r²SCAN run on strontium gallium sulfide (SrGaS₃) in C2 finished: energy of formation = -1.42 eV per atom